Calculated properties

| Compound | Space group | Theory | Calculated difference between the minimum direct gap and the fundamental gap with the TASK functional [eV] |
|---|---|---|---|
| ZrSeS2 | P21/m | TASK | 0.06 |
| La3AgSiS7 | P63 | TASK | 0.12 |